First-principles data

With r²SCAN + spin-orbit coupling, we obtain for Cr₂K₂HAsO₁₀ (space group P3₂) a spin-orbit-induced spin splitting in the valence band of 0.00 meV and a magnitude of the conduction-band spin splitting of 0.00 meV.
With r²SCAN + spin-orbit coupling, we obtain for Mg₂PbRb₃F₉ (space group P3̄m1) a spin-orbit-induced spin splitting in the valence band of 0.00 meV, a spin-splitting coefficient αVB of 0.00 eV Å, a magnitude of the conduction-band spin splitting of 0.00 meV and a k-linear conduction-band spin-splitting coefficient of 0.00 eV Å.
Calculations on HgBi₄S₇ (space group Cm) with r²SCAN + spin-orbit coupling yield a spin-orbit-induced spin splitting in the valence band of 16 meV, a spin-splitting coefficient αVB of 0.23 eV Å, a magnitude of the conduction-band spin splitting of 59 meV and a k-linear conduction-band spin-splitting coefficient of 0.81 eV Å.
With r²SCAN + spin-orbit coupling, we obtain for CuSrK₂Cl₅ (space group Cmc2₁) a spin-orbit-induced spin splitting in the valence band of 0.00 meV, a spin-splitting coefficient αVB of 0.09 eV Å and a magnitude of the conduction-band spin splitting of 0.00 meV.
Calculations on alpha-zinc diphosphate with r²SCAN + spin-orbit coupling yield a spin-orbit-induced spin splitting in the valence band of 0.00 meV, a spin-splitting coefficient αVB of 0.00 eV Å, a magnitude of the conduction-band spin splitting of 0.00 meV and a k-linear conduction-band spin-splitting coefficient of 0.00 eV Å.
Calculations on Sb₂O₃ (antimony(III) oxide) (space group Pccn) with r²SCAN + spin-orbit coupling yield a spin-orbit-induced spin splitting in the valence band of 0.00 meV, a spin-splitting coefficient αVB of 0.00 eV Å, a magnitude of the conduction-band spin splitting of 0.00 meV and a k-linear conduction-band spin-splitting coefficient of 0.00 eV Å.
With r²SCAN + spin-orbit coupling, we obtain for CePb₂F₈ (space group C2/m) a spin-orbit-induced spin splitting in the valence band of 0.00 meV, a spin-splitting coefficient αVB of 0.00 eV Å, a magnitude of the conduction-band spin splitting of 0.00 meV and a k-linear conduction-band spin-splitting coefficient of 0.00 eV Å.
Calculations on WSF₄ (space group Pca2₁) with r²SCAN + spin-orbit coupling yield a spin-orbit-induced spin splitting in the valence band of 12 meV, a spin-splitting coefficient αVB of 0.06 eV Å and a magnitude of the conduction-band spin splitting of 29 meV.
Calculations on Rb2AuCl (space group Cmcm) with r²SCAN + spin-orbit coupling yield a spin-orbit-induced spin splitting in the valence band of 0.00 meV, a spin-splitting coefficient αVB of 0.00 eV Å, a magnitude of the conduction-band spin splitting of 0.00 meV and a k-linear conduction-band spin-splitting coefficient of 0.00 eV Å.
Calculations on Fr₂Sb₃ (space group Fmmm) with r²SCAN + spin-orbit coupling yield a spin-orbit-induced spin splitting in the valence band of 0.00 meV, a spin-splitting coefficient αVB of 0.00 eV Å, a magnitude of the conduction-band spin splitting of 0.00 meV and a k-linear conduction-band spin-splitting coefficient of 0.00 eV Å.
With r²SCAN + spin-orbit coupling, we obtain for C16H19FO (space group P21) a spin-orbit-induced spin splitting in the valence band of 0.00 meV and a magnitude of the conduction-band spin splitting of 0.00 meV.
With r²SCAN + spin-orbit coupling, we obtain for ThNaCsF₆ (space group P3̄) a spin-orbit-induced spin splitting in the valence band of 0.00 meV, a spin-splitting coefficient αVB of 0.00 eV Å, a magnitude of the conduction-band spin splitting of 0.00 meV and a k-linear conduction-band spin-splitting coefficient of 0.00 eV Å.
With r²SCAN + spin-orbit coupling, we obtain for Pb₂ScSbO₆ (lead scandium antimonate) (space group C2/c) a spin-orbit-induced spin splitting in the valence band of 0.00 meV, a spin-splitting coefficient αVB of 0.00 eV Å, a magnitude of the conduction-band spin splitting of 0.00 meV and a k-linear conduction-band spin-splitting coefficient of 0.00 eV Å.
With r²SCAN + spin-orbit coupling, we obtain for Nb₃Sr₂TlO₁₀ (space group P4/mmm) a spin-orbit-induced spin splitting in the valence band of 0.00 meV, a spin-splitting coefficient αVB of 0.00 eV Å, a magnitude of the conduction-band spin splitting of 0.00 meV and a k-linear conduction-band spin-splitting coefficient of 0.00 eV Å.
With r²SCAN + spin-orbit coupling, we obtain for YSrTlCl₆ (space group P3̄1c) a spin-orbit-induced spin splitting in the valence band of 0.00 meV, a spin-splitting coefficient αVB of 0.00 eV Å, a magnitude of the conduction-band spin splitting of 0.00 meV and a k-linear conduction-band spin-splitting coefficient of 0.00 eV Å.
Calculations on RbKTeF6 (space group P3) with r²SCAN + spin-orbit coupling yield a spin-orbit-induced spin splitting in the valence band of 5 meV, a magnitude of the conduction-band spin splitting of 66 meV and a k-linear conduction-band spin-splitting coefficient of 0.30 eV Å.
Calculations on C₇H₅ON (space group P1̄) with r²SCAN + spin-orbit coupling yield a spin-orbit-induced spin splitting in the valence band of 0.00 meV, a spin-splitting coefficient αVB of 0.00 eV Å, a magnitude of the conduction-band spin splitting of 0.00 meV and a k-linear conduction-band spin-splitting coefficient of 0.00 eV Å.
Calculations on Zn₂MgN₂ (space group P3̄m1) with r²SCAN + spin-orbit coupling yield a spin-orbit-induced spin splitting in the valence band of 0.00 meV, a spin-splitting coefficient αVB of 0.00 eV Å, a magnitude of the conduction-band spin splitting of 0.00 meV and a k-linear conduction-band spin-splitting coefficient of 0.00 eV Å.
Calculations on Mg2PaN3 (space group Immm) with r²SCAN + spin-orbit coupling yield a spin-orbit-induced spin splitting in the valence band of 0.00 meV, a spin-splitting coefficient αVB of 0.00 eV Å, a magnitude of the conduction-band spin splitting of 0.00 meV and a k-linear conduction-band spin-splitting coefficient of 0.00 eV Å.
With r²SCAN + spin-orbit coupling, we obtain for Bi₂Ag₂Rb₃Cs (space group Pm) a spin-orbit-induced spin splitting in the valence band of 38 meV, a magnitude of the conduction-band spin splitting of 0.00 meV and a k-linear conduction-band spin-splitting coefficient of 0.20 eV Å.
With r²SCAN + spin-orbit coupling, we obtain for Cs3(BH4)(B12H12) (space group P23) a spin-orbit-induced spin splitting in the valence band of 0.00 meV and a magnitude of the conduction-band spin splitting of 0.00 meV.
Calculations on PtTl₃Rb₃O₈ (space group R3̄m) with r²SCAN + spin-orbit coupling yield a spin-orbit-induced spin splitting in the valence band of 0.00 meV, a spin-splitting coefficient αVB of 0.00 eV Å, a magnitude of the conduction-band spin splitting of 0.00 meV and a k-linear conduction-band spin-splitting coefficient of 0.00 eV Å.
With r²SCAN + spin-orbit coupling, we obtain for GaMgAs (space group C2) a spin-orbit-induced spin splitting in the valence band of 12 meV, a magnitude of the conduction-band spin splitting of 0.00 meV and a k-linear conduction-band spin-splitting coefficient of 0.08 eV Å.
With r²SCAN + spin-orbit coupling, we obtain for KNaPo (space group Pnma) a spin-orbit-induced spin splitting in the valence band of 0.00 meV, a spin-splitting coefficient αVB of 0.00 eV Å, a magnitude of the conduction-band spin splitting of 0.00 meV and a k-linear conduction-band spin-splitting coefficient of 0.00 eV Å.